Simulation summary

## Ce₃Sn (Pm3̄m, No. 221)
r²SCAN results
electrons per atom (filled shells, Ce 5d): 2.3
band centre from the Fermi level (filled shells, Ce 5d): -1.50 eV
electrons per atom (filled shells, Ce 4f): 1.2
band centre from the Fermi level (filled shells, Ce 4f): -0.42 eV
electrons per atom (filled shells, Sn 5s): 1.3
band centre from the Fermi level (filled shells, Sn 5s): -7.27 eV

## LaNi3ZnAl (P2/m)
GGA-PBEsol results
phonon-limited resistivity at 300 K: 25.1 μΩ cm

## K2BaSnTe4 (I-42m)
HSE06 results
calculated least direct gap: 1.56 eV

## In₃Al₂GaP₅Bi (Cm, No. 8)
PET-OMAD-S+D3(BJ) (machine-learned potential) results
volume: 23.7 Å³/atom

## PH4Br (P4/nmm)
r²SCAN+rVV10 results
rms displacement along one axis at 298 K (P): 0.150 Å
rms displacement along one axis at 298 K (H): 0.210 Å
rms displacement along one axis at 298 K (Br): 0.147 Å

## SrMn₂S₄ (Fdd2, No. 43), 600 K
r²SCAN results
lattice thermal conductivity within one 100 nm grain (a): 1.3 W/(m K)
lattice thermal conductivity within one 100 nm grain (b): 0.84 W/(m K)
lattice thermal conductivity within one 100 nm grain (c): 0.96 W/(m K)

## Sc₃Mn₂Ag (P4/mmm, No. 123)
rev-vdW-DF2 results
density of states within about 0.2 eV of the Fermi level: 1.133 states/eV per atom
spin polarisation near the Fermi level: -63.06 %
largest spin moment on one atom: 1.788 μB

## RuPdGaAl (Pmmm, No. 47)
r²SCAN results
colour CIELAB (L*): 74
colour CIELAB (a*): 7
colour CIELAB (b*): 4
colour CIELAB (C*): 8

## La₃Ga₂Al₉ (Immm, No. 71)
r²SCAN results
states at the Fermi level: 0.27 per eV per atom

## Th₃IrSe₂ (C2/m, No. 12)
r²SCAN results
volume: 27.5 Å³/atom

## CsTlMoCl₆ (P312, No. 149)
r²SCAN+U+rVV10 results
electrons per atom (filled shells, Cl 3p): 5.4
band centre from the valence band top (filled shells, Cl 3p): -2.40 eV

## Ba₂LaBiO₆ (Pn3̄, No. 201)
r²SCAN results
calculated least direct gap slope with log volume: -7.45 eV
hydrostatic bulk modulus: 117 GPa

## NiIr3 (Pm-3m)
GGA-PBEsol results
bulk modulus: 338 GPa

## YBiTe₃ (P2₁/m, No. 11)
r²SCAN+rVV10 results
rms displacement at 298 K (Y, a): 0.107 Å
rms displacement at 298 K (Y, b): 0.105 Å
rms displacement at 298 K (Y, c): 0.128 Å
rms displacement at 298 K (Bi, a): 0.145 Å
rms displacement at 298 K (Bi, b): 0.124 Å
rms displacement at 298 K (Bi, c): 0.134 Å

## Ga₂ZrO₅ (Cmcm, No. 63)
HSE06 results
calculated band gap: 5.24 eV

## TiPdGe (P63mc)
r²SCAN results
resistivity times mean free path along worst axis: 40.6 ×10⁻¹⁶ Ω m²